Simulation summary

| formula | symmetry | functional | result |
|---|---|---|---|
| MgIn2Sb | Cm, monoclinic | PET-OMat-S (machine-learned potential) | unit cell volume 218.3 Å³; number of atoms in the cell 8 |
| CuInS2 | Pnma, orthorhombic | DFT (r2SCAN) | unit cell volume 312.5 Å³; number of atoms in the cell 16; volume per atom 19.53 Å³ |
| Cd3HgS4 | Pm-3m, cubic | SevenNet-0 (machine-learned potential) | unit cell volume 169.1 Å³; number of formula units Z 1 |
| Hg5S4O14 | P-1 | rev-vdW-DF2 | unit cell volume (Z = 1) 391.5 Å³ |
| Pb8Ge7VF48 | P-1 | DFT (r2SCAN) | unit cell volume (Z = 1) 906.9 Å³ |
| ZrCoGe | P6_3/mmc, hexagonal | DFT (LDA) | unit cell volume 89.07 Å³; number of formula units Z 2; volume per atom 14.85 Å³ |
| α-Sr3(PO4)2 | R-3m | HSE06+D3 | unit cell volume (hexagonal axes, Z = 3) 484.4 Å³; volume per atom 12.42 Å³ |
| tetragonal Mo2B | I4/mcm | DFT (r2SCAN) | unit cell volume (Z = 4) 145.7 Å³; volume per atom 12.14 Å³ |